r2SCAN meta-GGA run on Li3Zn2SbO6 [C2/m] finished: net magnetic moment μ = 0.00 μB/atom
r2SCAN meta-GGA run on monoclinic Ca2Ag2Zn3 [C2/m] finished: product of resistivity and electron mean free path along the least favourable axis = 19.3 ×10⁻¹⁶ Ω m²
r2SCAN meta-GGA run on Y3PtAu2 [P4/mmm] finished: hyperbolic window width = 0.00 eV, absorptive part ε2 of the interband dielectric function averaged from 800 to 2500 nm = 21
r2SCAN meta-GGA run on hexagonal DyAgSi [P-62m] finished: cell volume per atom = 19.8 Å³/atom